{"compound": "Mg2PH", "space_group": "No. 166", "method": "TM", "volume of the unit cell (hexagonal axes) [Å³]": 240.1, "number of atoms in the cell": 12}
{"compound": "ScWN3", "space_group": "No. 161", "method": "DFT-r2SCAN", "unit cell volume (hexagonal axes, 30 atoms) [Å³]": 348.9}
{"compound": "UZr3C4", "space_group": "No. 214", "method": "DFT-r2SCAN", "cell volume [Å³]": 873.6, "number of formula units Z": 8, "volume per atom [Å³]": 13.65}
{"compound": "CaMnTi2O6", "space_group": "R3", "method": "r2SCAN+U", "cell volume V (hexagonal axes, Z = 3) [Å³]": 344.7, "volume per atom [Å³]": 11.49}
{"compound": "ErHfC4", "space_group": "Pmmm", "method": "PET-OMat-S (machine-learned potential)", "cell volume (Z = 1) [Å³]": 61.92}
{"compound": "zirconium(IV) selenide (ZrSe2)", "space_group": "No. 225", "method": "DFT-r2SCAN", "cell volume V [Å³]": 285.5, "number of atoms in the cell": 12}
{"compound": "K2PdH6", "space_group": "Fm-3m", "method": "PET-MAD-S 1.6 (machine-learned potential)", "unit-cell volume (Z = 4) [Å³]": 527.8}
{"compound": "BeLa3PS4", "space_group": "No. 215", "method": "PET-OMAD-S (machine-learned potential)", "volume of the unit cell [Å³]": 223.7, "number of formula units Z": 1}